RbGa3O5 [Pmma]
functional: r²SCAN
total spin moment: 0.00 μB per formula unit

Mo5Fe [C2/m]
functional: GGA-PBEsol
remark: another spin order may be lower
magnetic moment per formula unit: 2.32 μB

Y₅Ni₂Zn [I4/mcm]
functional: r²SCAN
total spin moment: 0.3 μB per formula unit

Co₂Pt₃ [C2/m]
functional: GGA-PBEsol
remark: another spin order may be lower
magnetic moment: 4.79 μB/formula unit

YCu6O8 [Fm-3m]
functional: r²SCAN
magnetic moment: 0.93 μB per formula unit

LiMgHgF₆ [C2/c]
functional: r²SCAN
total magnetic moment: 0.00 μB per formula unit

La₂Cu₃Ni₂O₈ [I4/mmm]
functional: r²SCAN
remark: the magnetic order is undecided
total spin moment per formula unit: 0.61 μB

InN (indium nitride) [P4₂/mnm]
functional: r²SCAN
magnetic moment: 0.00 μB per formula unit

Ag₃Ga₂P₃ [Pm]
functional: r²SCAN+rVV10
total magnetic moment: 0.00 μB per formula unit

Pb₂RuTaO₆ [P4/mmm]
functional: GGA-PBEsol
remark: another spin order may be lower
magnetic moment: 0.96 μB per formula unit

GeCl₄ (germanium tetrachloride) [P2₁/c]
functional: r²SCAN+rVV10
net magnetisation: 0.00 μB per formula unit

Zn(VO)2(PO4)2 [Fdd2]
functional: r²SCAN+U
total magnetic moment per formula unit: 2.00 μB